First-principles data

r2SCAN meta-GGA run on rhombohedral RbBO2 (R-3c) finished: electron Frohlich coupling = 3.90, electron polaron binding = 150 meV, electron polaron mass = 1.4 m_e, mean longitudinal polar phonon = 36 meV
r2SCAN+rVV10 and r2SCAN run on orthorhombic vanadium fluoride VF5 (Pnma) finished: electron Frohlich coupling = 11.6, mean longitudinal polar phonon = 48 meV
r2SCAN meta-GGA run on rhombohedral BaTiO3 finished: electron Frohlich coupling = 2.84, electron polaron binding = 242 meV, hole Frohlich coupling = 3.23, hole polaron binding = 276 meV
r2SCAN meta-GGA run on Mg2InTaO6 (R3) finished: electron Frohlich coupling = 2.68, electron polaron binding = 217 meV, electron polaron mass = 2.0 m_e, mean longitudinal polar phonon = 78 meV
r2SCAN+rVV10 and r2SCAN run on CsCl-type RbBr (Pm-3m) finished: electron Frohlich coupling = 3.29, electron polaron binding = 55 meV, electron polaron mass = 0.65 m_e, hole Frohlich coupling = 7.24, mean longitudinal polar phonon = 16 meV
r2SCAN meta-GGA run on Sr3Al2N4 (C2/c) finished: electron Frohlich coupling = 2.26, electron polaron binding = 131 meV, electron polaron mass = 1.7 m_e, hole Frohlich coupling = 2.63, hole polaron binding = 153 meV
r2SCAN meta-GGA run on BeSeO3·H2O (P212121) finished: electron Frohlich coupling = 3.80, electron polaron binding = 356 meV, hole Frohlich coupling = 4.94, hole polaron binding = 461 meV, mean longitudinal polar phonon = 87 meV
r2SCAN meta-GGA run on hexagonal yttrium gallium oxide YGaO3 (P6_3/mmc) finished: electron Frohlich coupling = 1.84, electron polaron binding = 120 meV, electron polaron mass = 0.53 m_e, hole Frohlich coupling = 3.40, hole polaron binding = 229 meV, hole polaron mass = 2.8 m_e